Computed values

Calculations on AlAu6Mg8 in R-3 with r2SCAN meta-GGA yield a Re(ε) at 633 nm of -7.2 and an imaginary part of the dielectric constant at a wavelength of 633 nm of 22.

Calculations on Sc2ZnAs in Amm2 with r2SCAN meta-GGA yield a Re(ε) at 633 nm of 5.8 and an imaginary part of the dielectric constant at a wavelength of 633 nm of 8.6.

With r2SCAN meta-GGA, we obtain for AgNiSrGe2 in I-4m2 a Re(ε) at 633 nm of 1.6 and an imaginary part of the dielectric constant at a wavelength of 633 nm of 8.3.

Calculations on Al2ZnCu4Zr in R-3m with r2SCAN meta-GGA yield a Re(ε) at 633 nm of -3.2 and an imaginary part of the dielectric constant at a wavelength of 633 nm of 17.

Calculations on AgAuZn5 in Imma with r2SCAN meta-GGA yield a Re(ε) at 633 nm of -3.9 and an imaginary part of the dielectric constant at a wavelength of 633 nm of 26.

Calculations on NbHf in P4/nmm with r2SCAN meta-GGA yield a Re(ε) at 633 nm of -7.9 and an imaginary part of the dielectric constant at a wavelength of 633 nm of 17.

With r2SCAN+rVV10, we obtain for SnLa4As2Se in P2/m a Re(ε) at 633 nm of 6.5 and an imaginary part of the dielectric constant at a wavelength of 633 nm of 7.4.

Calculations on PdAg2Cl5 in Cmcm with r2SCAN+rVV10 yield a Re(ε) at 633 nm of 3.4 and an imaginary part of the dielectric constant at a wavelength of 633 nm of 4.7.

Calculations on Pd9Ca3B2As in P-3m1 with r2SCAN meta-GGA yield a Re(ε) at 633 nm of -1.4 and an imaginary part of the dielectric constant at a wavelength of 633 nm of 16.

With r2SCAN meta-GGA, we obtain for AlPd3Ca2Si4 in P-4m2 a Re(ε) at 633 nm of -7.1 and an imaginary part of the dielectric constant at a wavelength of 633 nm of 9.9.

With r2SCAN+rVV10, we obtain for Hf3Te4 in P63/m a Re(ε) at 633 nm of 5.1 and an imaginary part of the dielectric constant at a wavelength of 633 nm of 6.6.

Calculations on PdRu4Ti5 in P4/mmm with r2SCAN meta-GGA yield a Re(ε) at 633 nm of 16 and an imaginary part of the dielectric constant at a wavelength of 633 nm of 29.

Calculations on Mg8ScY2 in C2/m with r2SCAN meta-GGA yield a Re(ε) at 633 nm of -9.8 and an imaginary part of the dielectric constant at a wavelength of 633 nm of 18.

With r2SCAN meta-GGA, we obtain for Sc2Mg2CuAu2Zn in P-4m2 a Re(ε) at 633 nm of -6.2 and an imaginary part of the dielectric constant at a wavelength of 633 nm of 7.1.

Calculations on CrB-type GaPr with r2SCAN meta-GGA yield a Re(ε) at 633 nm of 4.0 and an imaginary part of the dielectric constant at a wavelength of 633 nm of 14.

With r2SCAN meta-GGA, we obtain for Pt3La2Si in Pmm2 a Re(ε) at 633 nm of -2.7 and an imaginary part of the dielectric constant at a wavelength of 633 nm of 14.

Calculations on W2Ta in I4/mmm with r2SCAN meta-GGA yield a Re(ε) at 633 nm of -1.3 and an imaginary part of the dielectric constant at a wavelength of 633 nm of 23.

With r2SCAN meta-GGA, we obtain for Sc4In3Al in P4/mmm a Re(ε) at 633 nm of 3.4 and an imaginary part of the dielectric constant at a wavelength of 633 nm of 17.

With r2SCAN meta-GGA, we obtain for Ag4Au3Sn2 in C2/m a Re(ε) at 633 nm of -20 and an imaginary part of the dielectric constant at a wavelength of 633 nm of 14.

Calculations on Cu4Zn5 in I4/mmm with r2SCAN meta-GGA yield a Re(ε) at 633 nm of -11 and an imaginary part of the dielectric constant at a wavelength of 633 nm of 14.

Calculations on NiPt4Cu in P4/mmm with r2SCAN meta-GGA yield a Re(ε) at 633 nm of -17 and an imaginary part of the dielectric constant at a wavelength of 633 nm of 21.

With r2SCAN meta-GGA, we obtain for Ag4CuPd in C2/m a Re(ε) at 633 nm of -9.0 and an imaginary part of the dielectric constant at a wavelength of 633 nm of 8.9.

Calculations on OsRuLa2P2O2 in P-4m2 with r2SCAN meta-GGA yield a Re(ε) at 633 nm of 12 and an imaginary part of the dielectric constant at a wavelength of 633 nm of 18.

With r2SCAN meta-GGA, we obtain for Au2YSi2 in P4/nmm a Re(ε) at 633 nm of 9.2 and an imaginary part of the dielectric constant at a wavelength of 633 nm of 26.